First-principles data

When TiMo2Sn [Ama2] is calculated with DFT-r2SCAN, the cell volume V (16 atoms) is 267.0 Å³.

When ZnScMg$_2$ [I4/mmm] is calculated with DFT-r2SCAN, the cell volume V is 322.5 Å³ and the number of atoms in the cell is 16.

When CrWV$_2$Ta$_2$ [P4mm] is calculated with DFT-HSE06, the cell volume V is 89.34 Å³ and the number of atoms in the cell is 6.

When Al$_3$Ir$_5$ [Cmmm] is calculated with DFT-r2SCAN, the cell volume V is 221.7 Å³ and the number of atoms in the cell is 16.

We ran PET-MAD-S 1.6 (machine-learned potential) on ZnSrF$_4$ [P4/mmm] and found that its cell volume V is 78.50 Å³ and its number of atoms in the cell is 6.

We ran DFT-r2SCAN on Ta4N5 [I4/m] and found that its cell volume V (Z = 2) is 201.1 Å³.

We ran r²SCAN+rVV10 on NaAuI2 [R-3m] and found that its cell volume V (hexagonal axes, Z = 3) is 470.3 Å³.

When LaCa$_2$GeN [P4/mmm] is calculated with DFT-r2SCAN, the cell volume V is 115.6 Å³ and the number of formula units Z is 1.

We ran DFT-HSE06 on Al$_6$In$_3$B$_2$C [C2/m] and found that its cell volume V is 416.6 Å³ and its number of formula units Z is 2.

When T′-neodymium cuprate [I4/mmm] is calculated with SCAN, the cell volume V is 189.6 Å³ and the number of atoms in the cell is 14.

When SnBaP$_2$O$_8$ [C2/m] is calculated with r²SCAN+D3(BJ)-ATM, the cell volume V (24 atoms) is 336.5 Å³ and the volume per atom is 14.02 Å³.

When CoGa2 [P4/mmm] is calculated with DFT-PBEsol, the cell volume V is 41.46 Å³ and the number of formula units Z is 1.

When TaGa$_2$O$_3$ [P$\bar{3}$1m] is calculated with r²SCAN+rVV10, the cell volume V is 175.8 Å³ and the number of atoms in the cell is 12.

We ran MACE-MPA-0 (machine-learned potential) on Ni$_2$Ir$_6$Ta [C2/m] and found that its cell volume V is 252.7 Å³, its number of atoms in the cell is 18 and its volume per atom is 14.04 Å³.

We ran EAM (force field) on Al$_3$NiCo [R3m] and found that its cell volume V (hexagonal axes) is 197.1 Å³ and its number of atoms in the cell is 15.

We ran DFT-r2SCAN on Ce2PtIn8 [P4/mmm] and found that its cell volume V is 272.5 Å³ and its number of formula units Z is 1.

We ran r²SCAN+SOC on La2YGa [P4/mmm] and found that its cell volume V is 115.2 Å³ and its number of formula units Z is 1.

When Mo$_3$W$_2$Ta$_3$ [Immm] is calculated with EAM (force field), the cell volume V is 264.1 Å³, the number of formula units Z is 2 and the volume per atom is 16.51 Å³.

When CuLi$_2$BSb$_2$ [P$\bar{4}$m2] is calculated with DFT-r2SCAN, the cell volume V (Z = 1) is 98.76 Å³.

When TaFeMn$_2$O$_6$ [R3] is calculated with r²SCAN+U, the cell volume V (hexagonal axes) is 334.8 Å³ and the number of formula units Z is 3.

We ran PET-OMAD-S (machine-learned potential) on Ru$_3$MoNb$_2$Si$_3$ [Amm2] and found that its cell volume V is 255.9 Å³ and its number of formula units Z is 2.

When Al$_2$In$_2$AsN$_3$ [P3m1] is calculated with DFT-r2SCAN, the cell volume V (8 atoms) is 126.5 Å³.

We ran DFT-r2SCAN on TcNbBaO$_7$ [R$\bar{3}$] and found that its cell volume V (hexagonal axes) is 927.0 Å³, its number of formula units Z is 6 and its volume per atom is 15.45 Å³.

We ran DFT-PBE on sc As and found that its cell volume V is 20.33 Å³ and its number of atoms in the cell is 1.

We ran DFT-PBEsol on Y$_2$MgCaO$_8$ [Cm] and found that its cell volume V (Z = 2) is 302.4 Å³.

We ran MACE-MPA-0 (machine-learned potential) on Co$_3$FeCa$_2$Si$_2$P$_2$ [C2] and found that its cell volume V is 294.7 Å³ and its number of atoms in the cell is 20.

When GdPd2Ga3 [P6/mmm] is calculated with DFT-r2SCAN, the cell volume V (6 atoms) is 104.7 Å³.

We ran DFT-r2SCAN on Nb$_4$MgN$_4$ [R$\bar{3}$m] and found that its cell volume V (hexagonal axes, Z = 3) is 310.0 Å³ and its volume per atom is 11.48 Å³.

We ran vdW-DF-cx on rhombohedral CsGeCl3 [R3m] and found that its cell volume V (hexagonal axes) is 461.6 Å³ and its number of atoms in the cell is 15.

When GaPd$_4$Sc$_5$ [P4/mmm] is calculated with DFT-r2SCAN, the cell volume V (Z = 1) is 180.4 Å³ and the volume per atom is 18.04 Å³.

We ran r²SCAN+rVV10 on Bi$_6$La$_5$Ba [C2/m] and found that its cell volume V is 901.9 Å³ and its number of formula units Z is 2.

We ran DFT-PBEsol on Hf2AlC MAX phase [P63/mmc] and found that its cell volume V is 130.2 Å³, its number of formula units Z is 2 and its volume per atom is 16.28 Å³.